- Ho$_{5}$PS$_{4}$ [I4/m]: DFT (r2SCAN) cell volume 417.2 Å³, number of formula units Z 2, volume per atom 20.86 Å³
- Ge7Si5 [Cm]: GFN1-xTB (tight binding) cell volume 559.4 Å³, number of atoms in the cell 24